formula; symmetry; system; method; remark; result
Sr3CrN4; Pmn21; -; DFT (r2SCAN); elastically unstable; density 4.24 g/cm³
PtSbS; P213; -; DFT (r2SCAN); -; "colour CIELAB (L*) 69; colour CIELAB (a*) -5; colour CIELAB (b*) -2; colour CIELAB (C*) 5"
CaCrSi4O10; P4/ncc; at 300 K; r2SCAN+U; -; median speed (heat carriers along the best direction) 2.2 km/s
SnCdRb2Se4; #121; -; r2SCAN+rVV10 shifted to the HSE06 gap; -; "computed onset above band gap 0.03 eV; onset of direct absorption at 10 per μm 3.23 eV; direct absorption at 589 nm 0.00 per μm; efficiency of an ideal solar cell 0.5 μm thick by direct absorption 7.9 %"